DFT results

Q: What does r2SCAN give for Ba6Ag3N [P21/c, monoclinic]?
A: The mean Bader basin volume (Ba) is 35.9 Å³, the mean Bader basin volume (Ag) is 49.8 Å³ and the mean Bader basin volume (N) is 21.1 Å³.

Task: estimate the r2SCAN result for NH4RbSO4 [Pnma, orthorhombic].
Answer: mean Bader basin volume (Rb) 25.6 Å³, mean Bader basin volume (N) 15.2 Å³, mean Bader basin volume (H) 2.5 Å³, mean Bader basin volume (S) 3.5 Å³ and mean Bader basin volume (O) 17.2 Å³

Task: estimate the r²SCAN+U result for GdTi2O5 [Pbam, orthorhombic].
Answer: mean Bader basin volume (Gd) 14.5 Å³, mean Bader basin volume (Ti) 7.6 Å³ and mean Bader basin volume (O) 13.2 Å³

Task: estimate the r2SCAN result for Pt3Ag7 [Amm2, orthorhombic].
Answer: mean Bader basin volume (Pt) 18.4 Å³ and mean Bader basin volume (Ag) 15.7 Å³

Task: estimate the r2SCAN result for Ca2AgIn [P4/mmm].
Answer: mean Bader basin volume (Ca) 15.4 Å³, mean Bader basin volume (Ag) 35.8 Å³ and mean Bader basin volume (In) 40.5 Å³

Task: estimate the r²SCAN+rVV10 result for LaAt4 [P-1, triclinic].
Answer: mean Bader basin volume (La) 23.6 Å³ and mean Bader basin volume (At) 50.9 Å³

Q: What does r²SCAN+rVV10 give for C11H17NO3S [P-1, triclinic]?
A: The mean Bader basin volume (C) is 9.6 Å³, the mean Bader basin volume (H) is 6.1 Å³, the mean Bader basin volume (O) is 17.1 Å³, the mean Bader basin volume (N) is 13.1 Å³ and the mean Bader basin volume (S) is 5.4 Å³.

Task: estimate the r2SCAN result for LiInW2O8 [C2/c].
Answer: mean Bader basin volume (Li) 3.3 Å³, mean Bader basin volume (In) 11.4 Å³, mean Bader basin volume (W) 8.9 Å³ and mean Bader basin volume (O) 13.2 Å³

Task: estimate the r2SCAN result for LiPbGaF6 [P312].
Answer: mean Bader basin volume (Li) 2.9 Å³, mean Bader basin volume (Pb) 22.1 Å³, mean Bader basin volume (Ga) 6.5 Å³ and mean Bader basin volume (F) 14.9 Å³

Task: estimate the r²SCAN+rVV10 result for C6H6Cl2N2OPd [P21/c, monoclinic].
Answer: mean Bader basin volume (Pd) 18.0 Å³, mean Bader basin volume (C) 10.3 Å³, mean Bader basin volume (O) 16.2 Å³, mean Bader basin volume (N) 11.2 Å³, mean Bader basin volume (H) 5.3 Å³ and mean Bader basin volume (Cl) 29.7 Å³

Task: estimate the r2SCAN result for NbRu2Cu [P4/mmm, tetragonal].
Answer: mean Bader basin volume (Nb) 12.2 Å³, mean Bader basin volume (Ru) 16.1 Å³ and mean Bader basin volume (Cu) 11.7 Å³

Q: What does r2SCAN give for Ba2Pd5Si4 [Cmce, orthorhombic]?
A: The mean Bader basin volume (Ba) is 25.8 Å³, the mean Bader basin volume (Pd) is 20.6 Å³ and the mean Bader basin volume (Si) is 16.5 Å³.

Task: estimate the r²SCAN+U result for RbNa2PuF6 [R3, rhombohedral].
Answer: mean Bader basin volume (Rb) 25.5 Å³, mean Bader basin volume (Na) 8.1 Å³, mean Bader basin volume (Pu) 20.7 Å³ and mean Bader basin volume (F) 17.3 Å³

Task: estimate the r2SCAN result for Ca2Ni2In [Cmmm, orthorhombic].
Answer: mean Bader basin volume (Ca) 14.4 Å³, mean Bader basin volume (Ni) 21.2 Å³ and mean Bader basin volume (In) 35.6 Å³

Q: What does r2SCAN give for Ca3Y3AgS8 [R-3m, rhombohedral]?
A: The mean Bader basin volume (Ag) is 18.9 Å³, the mean Bader basin volume (Ca) is 13.4 Å³, the mean Bader basin volume (Y) is 14.4 Å³ and the mean Bader basin volume (S) is 30.9 Å³.

Q: What does r2SCAN give for LaFeSi [Pnma, orthorhombic]?
A: The mean Bader basin volume (La) is 21.5 Å³, the mean Bader basin volume (Fe) is 15.4 Å³ and the mean Bader basin volume (Si) is 21.9 Å³.